| compound | symmetry | system | theory | calculated band gap [eV] | observed |
|---|---|---|---|---|---|
| Ca2P3Cl | C2/c | - | r²SCANh | 1.7 | - |
| ZnPt3O6 | Cmmm | - | HSE06 | 1.2 | - |
| matlockite-type YOCl | - | - | HSE06 | 6.4 | - |
| Rb5S2Cl | P2_1/c | - | HSE06 | 2.8 | - |
| HgCN2 | P2_1/c | - | HSE06 | 3.2 | - |
| CsRb3H4 | Pm-3m | - | HSE06@PBE | 3.4 | - |
| Sn2Co | I4/mcm | - | PBEsol | 0.0 | - |
| ThOs2Si2 | I4/mmm | - | optB88-vdW | 0.0 | - |
| LiOH | I4_1/acd | - | HSE06 | 6.6 | - |
| La2Se2S | Pnma | - | HSE06 | 1.4 | - |
| BeTe | F-43m | start: r²SCAN | GW (G0W0 from r²SCAN) | 3.3 | band gap = 2.8 eV |
| Sr2C2S | P4/nmm | - | HSE06 | 2.9 | - |